First-principles data

Q: What does SevenNet-0 (machine-learned potential) give for tetragonal RuVNb$_{4}$ (space group No. 123)?
A: The unit cell volume is 101.4 Å³ and the number of formula units Z is 1.

Task: estimate the r2SCAN result for monoclinic Hg$_{2}$Ca$_{3}$As$_{4}$ (space group No. 12).
Answer: unit cell volume (18 atoms) 432.9 Å³ and volume per atom 24.05 Å³

Q: What does r2SCAN+U give for cubic Mn$_{2}$Y$_{2}$O$_{7}$ (space group No. 227)?
A: The unit cell volume (Z = 8) is 974.2 Å³.

Task: estimate the r2SCAN+rVV10 result for YbBi2 (space group Cmcm).
Answer: unit cell volume 350.9 Å³, number of formula units Z 4 and volume per atom 29.24 Å³

Q: What does r2SCAN give for monoclinic ZrHf$_{3}$O (space group No. 8)?
A: The unit cell volume is 371.6 Å³ and the number of formula units Z is 4.

Q: What does PET-OMat-S+D3(BJ) (machine-learned potential) give for monoclinic antimony sulfide (space group No. 12)?
A: The unit cell volume is 481.2 Å³ and the number of atoms in the cell is 20.

Q: What does PBE+D3(BJ) give for orthorhombic TiHfN$_{2}$Br$_{2}$ (space group No. 25)?
A: The unit cell volume is 117.3 Å³ and the number of formula units Z is 1.

Q: What does MS1 give for SnTe (space group P63/mmc)?
A: The unit cell volume (4 atoms) is 158.7 Å³.

Q: What does PBE+D3(BJ) give for monoclinic VLuAs$_{2}$Cl$_{2}$ (space group No. 6)?
A: The unit cell volume is 137.3 Å³ and the number of formula units Z is 1.

Q: What does r2SCAN+rVV10 give for ZnInAlTe4 (space group P2/m)?
A: The unit cell volume is 437.6 Å³ and the number of formula units Z is 2.

Q: What does r2SCAN+D4+SOC give for monoclinic Rb$_{3}$K$_{3}$H$_{4}$Br$_{2}$ (space group No. 5)?
A: The unit cell volume is 722.3 Å³, the number of formula units Z is 2 and the volume per atom is 30.09 Å³.

Q: What does r2SCAN give for tetragonal PdPt$_{4}$MgSb (space group No. 123)?
A: The unit cell volume is 118.4 Å³, the number of atoms in the cell is 7 and the volume per atom is 16.91 Å³.

Task: estimate the rev-vdW-DF2 result for 1T-hafnium diselenide (space group No. 164).
Answer: unit cell volume (3 atoms) 74.53 Å³

Task: estimate the PBEsol result for L12 Ni$_{3}$Co.
Answer: unit cell volume (4 atoms) 41.54 Å³

Task: estimate the PBEsol result for LuIn2Al (space group P4/mmm).
Answer: unit cell volume (Z = 1) 85.71 Å³

Q: What does LDA give for tetragonal WMoBa$_{2}$O$_{8}$ (space group No. 82)?
A: The unit cell volume is 378.4 Å³ and the number of formula units Z is 2.

Task: estimate the r2SCAN result for rhombohedral V$_{2}$SrBa$_{2}$O$_{8}$ (space group No. 166).
Answer: unit cell volume (hexagonal axes) 601.0 Å³ and number of formula units Z 3

Q: What does r2SCAN+U give for orthorhombic V$_{3}$HfSr$_{4}$O$_{12}$ (space group No. 58)?
A: The unit cell volume is 483.6 Å³ and the number of atoms in the cell is 40.

Q: What does optB88-vdW give for tetragonal AlGaP$_{2}$ (space group No. 115)?
A: The unit cell volume is 83.92 Å³ and the number of formula units Z is 1.

Task: estimate the optB88-vdW result for rhombohedral Bi$_{2}$HgPo$_{2}$Te$_{2}$ (space group No. 166).
Answer: unit cell volume (hexagonal axes) 725.5 Å³, number of formula units Z 3 and volume per atom 34.55 Å³

Q: What does HSE06 give for monoclinic Ni$_{4}$CaSrF$_{12}$ (space group No. 12)?
A: The unit cell volume is 485.6 Å³ and the number of formula units Z is 2.

Q: What does rVV10 give for rhombohedral Ga$_{4}$Te$_{2}$SeS (space group No. 160)?
A: The unit cell volume (hexagonal axes) is 664.7 Å³, the number of formula units Z is 3 and the volume per atom is 27.69 Å³.

Task: estimate the PBE result for cubic Zn$_{2}$ScAu (space group No. 225).
Answer: unit cell volume 265.2 Å³ and number of atoms in the cell 16

Q: What does HSE06+D3(BJ) give for hexagonal PtMoS$_{2}$Se$_{2}$ (space group No. 187)?
A: The unit cell volume is 110.6 Å³ and the number of formula units Z is 1.

Task: estimate the PBE+D3 result for Al3InN4 (space group Pm-3m).
Answer: unit cell volume 77.28 Å³, number of formula units Z 1 and volume per atom 9.660 Å³

Q: What does r2SCAN+SOC give for cubic RuTa$_{3}$ (space group No. 223)?
A: The unit cell volume is 135.2 Å³ and the number of formula units Z is 2.

Task: estimate the r2SCAN result for rhombohedral Sn$_{2}$S$_{3}$O$_{12}$ (space group No. 148).
Answer: unit cell volume (hexagonal axes) 1536 Å³, number of atoms in the cell 102 and volume per atom 15.06 Å³

Q: What does r2SCAN+D3(BJ) give for Ti3C2As (space group P63/mmc)?
A: The unit cell volume is 144.0 Å³ and the number of formula units Z is 2.

Task: estimate the r2SCAN+U result for spinel manganese ferrite.
Answer: unit cell volume 621.0 Å³, number of atoms in the cell 56 and volume per atom 11.09 Å³

Task: estimate the SCAN+rVV10 result for cubic NbHfF$_{6}$ (space group No. 225) (remark: doubtful: a missing or small moment may come from starting with too little spin, or none).
Answer: unit cell volume (32 atoms) 559.8 Å³

Q: What does r2SCAN give for Mo3O3N (space group P63/m)?
A: The unit cell volume is 169.1 Å³, the number of atoms in the cell is 14 and the volume per atom is 12.08 Å³.

Q: What does SevenNet-0 (machine-learned potential) give for tetragonal Al$_{2}$YLaO$_{6}$ (space group No. 123)?
A: The unit cell volume is 106.7 Å³ and the number of atoms in the cell is 10.